## MgPd₂Pt [#123]
DFT (PBEsol) results
density of states within about 0.2 eV of the Fermi level: 0.998 states/eV per atom
mean Fermi velocity: 3.729 10⁵ m/s

## B₂CeCu₃ [#191]
PBEsol+SOC results
density of states within about 0.2 eV of the Fermi level: 1.022 states/eV per atom

## AlAs₃B₃N [#6]
GFN1-xTB (tight binding) results
density of states within about 0.2 eV of the Fermi level: 0.237 states/eV per atom

## CuNi₂Ru [#187], uniaxial ε_[11̄00] = -2.25%, ε⊥ = 0
DFT (PBEsol) results
density of states within about 0.2 eV of the Fermi level: 1.063 states/eV per atom
mean Fermi velocity: 3.213 10⁵ m/s
Drude plasma energy (mean over directions): 6.157 eV
resistivity times mean free path, ρλ (mean over directions): 6.234 10⁻¹⁶ Ω m²
energy relative to the unstrained cell: 6.965 meV/atom
uniaxial stress, positive in tension: -9.040 GPa

## W3Ge [P4/mmm], on the lattice of V3Ge
optPBE-vdW results
density of states within about 0.2 eV of the Fermi level: 0.673 states/eV per atom
mean Fermi velocity: 5.309 10⁵ m/s

## Cs₂F₅NaNbO [#107], +0.5% [110] uniaxial strain
DFT (PBEsol) results
density of states within about 0.2 eV of the Fermi level: 0.539 states/eV per atom
energy relative to the unstrained cell: -0.121 meV/atom
uniaxial stress, positive in tension: 0.244 GPa

## S₃W₂ [#11]
DFT (PBEsol) results
density of states within about 0.2 eV of the Fermi level: 0.400 states/eV per atom

## CsCl-type RuV, +4.5% [111] uniaxial strain
hybrid DFT (HSE06) results
density of states within about 0.2 eV of the Fermi level: 1.170 states/eV per atom
mean Fermi velocity: 4.050 10⁵ m/s
energy relative to the unstrained cell: 14.03 meV/atom
uniaxial stress, positive in tension: 8.806 GPa

## Ni₅Ru₃ [#65]
mBEEF results
density of states within about 0.2 eV of the Fermi level: 1.383 states/eV per atom

## Sc3CoIn [P63/mmc], -2.4% uniaxial strain along [1-100]
WC results
density of states within about 0.2 eV of the Fermi level: 0.962 states/eV per atom

## AuZn3 [P63/mmc]
DFT (r2SCAN) results
density of states within about 0.2 eV of the Fermi level: 0.210 states/eV per atom

## Ca₂CuIrN₂ [#47]
DFT (r2SCAN) results
density of states within about 0.2 eV of the Fermi level: 0.268 states/eV per atom
Drude plasma energy (mean over directions): 4.322 eV
resistivity times mean free path, ρλ (mean over directions): 24.64 10⁻¹⁶ Ω m²

## Sc2MnGe2 [P4/mbm]
r2SCAN+rVV10 results
remark: not the ground state
density of states within about 0.2 eV of the Fermi level: 0.547 states/eV per atom
spin polarisation near the Fermi level: -15.56 %
largest spin moment on one atom: 3.919 μB

## Pt₃S₂Se₃Te [#8], -1% [010] uniaxial strain
vdW-DF-cx results
density of states within about 0.2 eV of the Fermi level: 0.141 states/eV per atom

## Co₃Ge₃MoSi [#1], at p = 2.5 GPa
BEEF-vdW results
density of states within about 0.2 eV of the Fermi level: 0.855 states/eV per atom

## AgGa₂MnTe₄ [#121]
DFT (LDA) results
density of states within about 0.2 eV of the Fermi level: 0.365 states/eV per atom
spin polarisation near the Fermi level: -76.60 %
largest spin moment on one atom: 3.704 μB